Calculations on AgPSe<sub>3</sub> (C2/m, monoclinic) with r2SCAN and r2SCAN+rVV10 yield a static permittivity of 13.3.